Computed values

DFT (r2SCAN) gives LaNi2Zn9 (I41/amd) (remark: metallic, and in good metals electrons carry most of the heat) a bulk over shear modulus of 2.30, a longitudinal sound speed of 4.58 km/s, a transverse sound speed of 2.40 km/s, a mean sound speed of 2.69 km/s, a Debye temperature of 324 K and a minimum lattice thermal conductivity of 0.86 W/(m K).
DFT (r2SCAN) gives V2SiO5 (I41/amd) a lowest optical phonon at the zone centre (negative if imaginary) of 91.15 cm⁻¹.
r²SCAN+rVV10 shifted to the HSE06 gap gives Rb2ZnU3S8 (R3m) a refractive index at long wavelengths of 2.26, an electronic permittivity of 5.13, a refractive index at 589 nm of 2.75, a birefringence at long wavelengths of 0.512, a birefringence at 589 nm of 1.109 and an onset of direct absorption at 1 per μm of 2.34 eV.
TM predicts that a neutral Pt vacancy (site 4 of 4) in YSc2Pt9 (P4/mmm) (24-atom cell, from the pure elements) (remark: doubtful: it includes the strain energy of another functional's geometry) has a formation energy of 2.0 eV.
DFT (PBEsol) gives MgCdZn5Se7 (R3m) a volume of 24 Å³ per atom.
DFT (r2SCAN) predicts that oxygen-site nitrogen in non-crystalline La0.1818Si0.1818O0.6364 (mean of the individual site values, E_F at the valence band top, Δμ = 0 relative to the N2 and O2 molecules) (remark: the same calculation in HSE06 failed its lab check; a learned potential made the glass) has a formation energy (charge +1) of 4.36 eV, a formation energy (charge 0) of 5.39 eV and a formation energy (charge -1) of 6.79 eV.
HSEsol predicts that Eu1 Ir2 Si2 (No. 139) has a formation energy of -1.1 eV per atom.
DFT (r2SCAN) predicts that Ru1 Si1 (No. 187) (spin-unpolarized) has a volume of 14 Å³ per atom.
r²SCAN with HSE06 band edges predicts that Mn on In's site in InAlN2 (Pna21) has an emission width at 300 K (hole capture at charge 0) of 0.45 eV.
DFT (r2SCAN) gives the (0001) facet of C36 HfZn2 (terminated by Hf over Zn) a work function of 3.7 eV.
r²SCAN + SOC gives electrons in the conduction band of In1 O9 P3 (No. 9) a highest power factor over relaxation time (300 K) of 3.2 ×10¹⁰ W/(m K² s), a highest power factor over relaxation time (600 K) of 8.6 ×10¹⁰ W/(m K² s) and a highest power factor over relaxation time (900 K) of 15 ×10¹⁰ W/(m K² s).
DFT (r2SCAN) predicts that Fe2 Ni1 Pt1 (No. 119) has a states at Fermi level with spin-orbit coupling of 0.73 per eV per atom and a cohesive energy with spin-orbit coupling of 4.92 eV/atom.
r²SCAN+rVV10 predicts that Pnma TiSi(001) on Cmc21 Ag2GeS3(100) has a shortest distance across of 2.19 Å and an interface dipole of -1.48 eV.
DFT (r2SCAN) gives Mo1 O4 Ra1 (No. 88) a hole mass (in the ab plane) of 4.0 m_e and a hole mass (along c) of 11 m_e.
DFT (r2SCAN) gives N8 Sc3 Ta1 Zr4 (No. 166) a daylight through a 10 nm film of 78 %, a width of hyperbolic range of 0.00 eV and a mean interband ε2 from 800 to 2500 nm of 25.
optPBE-vdW predicts that 2H-SnS2 (No. 164) (uniaxial [1-100] strain of -2%) has a volume of 24 Å³ per atom.
r²SCAN+rVV10 gives CsAsSe3 (P21) a field gradient Vzz (Cs) of -1.91 ×10²¹ V/m², a field gradient's asymmetry (Cs) of 0.30, a quadrupole coupling size (Cs) of 0.158 MHz, a highest NQR line (Cs) of 0.034 MHz, a field gradient Vzz (As) of -20.4 ×10²¹ V/m² and a field gradient's asymmetry (As) of 0.30.
r²SCAN+rVV10 gives Ag2 Cl9 K3 Pb1 (No. 164) an electrons per atom (filled shells, Pb 6p) of 1.5, an electrons per atom (filled shells, Cl 3p) of 5.6 and a band centre from the Fermi level (filled shells, Cl 3p) of -2.68 eV.
HSE12 gives Ba2 O4 Sn1 (No. 55) a lowest optical phonon at the zone centre (negative if imaginary) of 68.49 cm⁻¹.
DFT (r2SCAN) predicts that Fe1 Ni1 Sn1 Ti1 (No. 216) has a plasma frequency of 3.26 eV, a rms Fermi velocity of 3.27 ×10⁵ m/s and a resistivity times mean free path of 15.4 ×10⁻¹⁶ Ω m².
hybrid DFT (HSE06) predicts that Cu2 Mo1 Rh1 (No. 123) (remark: doubtful: it relaxed to a cell whose proportions differ from the given one's by over 8%; without LO-TO splitting) has a highest zone-center phonon of 233 cm⁻¹.
DFT (r2SCAN) predicts that Ag4CuF5 (I4/m) (remark: has imaginary modes) has a most imaginary phonon frequency of -46 cm-1.
DFT (r2SCAN) predicts that La3 Sb4 Sc4 Y1 (No. 107) has a density of 5.795 g/cm³, a mean distance to the nearest neighbour of 3.128 Å, a lattice constant a of 6.311 Å, a lattice constant c of 16.87 Å, a mean distance from Y to its 5 nearest neighbours of 3.282 Å and a mean distance from La to its 5 nearest neighbours of 3.292 Å.
DFT (r2SCAN) gives the (100) facet of antiperovskite Co3AlC (terminated by Co2C over CoAl and, on the other side, terminated by CoAl over Co2C) a mean surface energy of 2.05 J/m² and a mean tensile surface stress averaged over directions of 3.2 N/m.
hybrid DFT (HSE06) predicts that Bi1 F1 I2 (No. 71) has a calculated least direct gap of 3.13 eV, a calculated band gap with spin-orbit coupling of 1.99 eV and a calculated least direct gap with spin-orbit coupling of 2.08 eV.
hybrid DFT (HSE06) gives Fe2HfGe (Fm-3m) a calculated least direct gap of 1.65 eV and a calculated band gap with spin-orbit coupling of 0.69 eV.
hybrid DFT (HSE06) gives the oxygen self-interstitial in Mg3 O6 Te1 (No. 146) a transition level above valence band (-1/-2) of 4.39 eV and a transition level below conduction band (-1/-2) of 0.64 eV.
DFT (r2SCAN) gives Nb4 Si5 V2 (No. 72) a field gradient Vzz (V) of -4.66 ×10²¹ V/m², a field gradient's asymmetry (V) of 1, a quadrupole coupling size (V) of 5.85 MHz and a highest NQR line (V) of 1.12 MHz.
hybrid DFT (HSE06) predicts that layered perovskite Rb2MgF4 has a calculated band gap of 8.6 eV.
Boltzmann equation in r²SCAN+U predicts that O6 Sr3 W1 (No. 62) (temperature: 300) has a mean lattice thermal conductivity in r2SCAN+U at 300 K of 1.39 W/(m K), a lattice thermal conductivity in its worst direction at 300 K by the Boltzmann equation in r2SCAN+U of 1.35 W/(m K), a ratio of the best direction's lattice thermal conductivity to the worst's at 300 K by the Boltzmann equation in r2SCAN+U of 1.08, a mean width of the phonons, as a share of their frequency, in r2SCAN+U at 300 K of 3.9 % and a share of the lattice thermal conductivity that is tunnelling between modes at 300 K by the Boltzmann equation in r2SCAN+U of 40.82 %.
r²SCAN+SOC gives a neutral barium-site vacancy (8-fold site) in Ba2 O5 Ti2 (No. 123) (cell size N_atoms = 36) a density of states within about 0.4 eV of the Fermi level of 0.382 states/eV per atom.
r²SCAN with HSE06 band edges predicts that interstitial hydrogen in Al3 Fe1 (No. 136) (at the defect's most favorable μ limit) has a formation energy with Fermi level at valence band top (charge +1) of 0.37 eV and a formation energy with Fermi level at valence band top (charge -1) of 1.37 eV.